Simulation summary

[r2SCAN] KLiTiO3(1 1 0) slab [C2/c]: γ_surf = 0.45 J/m^2
[r2SCAN] Hf4N3(0001) slab [R3m]: γ_surf = 2.27 J/m^2
[r2SCAN] MnV5N3(1 3 1) slab [Cm]: γ_surf = 2.05 J/m^2
[r2SCAN+rVV10] K5Ti6Te12(2 0 3) slab [Cm]: γ_surf = 0.35 J/m^2
[r2SCAN] Pr3BiO6(1 1 0) slab [Ia-3]: γ_surf = 0.89 J/m^2
[r2SCAN] GdNbO3(1 0 1) slab [Pca2_1] (remark: may be polar): γ_surf = 1.72 J/m^2
[r2SCAN] Ca2BiPtO6 [P21/c], (111) surface, ending in O over 3 O, O and Ca: γ_surf = 0.97 J/m^2
[r2SCAN+rVV10] Zr5Sn3(0001) slab [P6_3/mcm]: γ_surf = 1.79 J/m^2
[SevenNet-0 (machine-learned potential)] GdIr2Si2(1 0 0) slab [I4/mmm], 6.1 Å film (remark: not the ground state): γ_surf = 1.55 J/m^2
[r2SCAN] rock-salt ScSe(1 0 0) slab [Fm-3m], ScSe termination above ScSe: γ_surf = 0.44 J/m^2
[r2SCAN] Ta2Ni5 [Ibam], (110) surface, no spin: γ_surf = 2.35 J/m^2
[r2SCAN] LiZr2N3(1 3 0) slab [Cmcm]: γ_surf = 1.28 J/m^2
[r2SCAN] VMo5B4(1 2 1) slab [P4/m]: γ_surf = 3.04 J/m^2
[r2SCAN] AgGa5S8(0 0 1) slab [P-42m]: γ_surf = 0.33 J/m^2
[r2SCAN] HfTiRu2 [P4/mmm], (114) surface: γ_surf = 2.80 J/m^2
[r2SCAN] Ga2AlP3(1 3 -3) slab [Cc]: γ_surf = 0.96 J/m^2
[r2SCAN] KBa15NpW7O40(2 0 1) slab [Cm] (remark: may be polar): γ_surf = 0.55 J/m^2
[r2SCAN] MgZr3N(0 0 1) slab [Cmcm]: γ_surf = 1.59 J/m^2
[r2SCAN+rVV10] HfCoP(2 1 0) slab [Pnma], no spin: γ_surf = 2.29 J/m^2
[r2SCAN] GeSiB31As31 [R3m], (01-12) surface (remark: may be polar): γ_surf = 1.54 J/m^2
[r2SCAN] BaCaScGaSnO3(0 0 1) slab [P4/nmm]: γ_surf = 0.61 J/m^2
[r2SCAN] Mn3GeB(1 0 0) slab [Pm-3m]: γ_surf = 1.21 J/m^2
[r2SCAN] NaAgF4(1 1 2) slab [I4/mcm], F termination above 2 F: γ_surf = 0.34 J/m^2
[r2SCAN] VWAsP(0 1 0) slab [Pmn2_1], 11.4 Å film: γ_surf = 2.13 J/m^2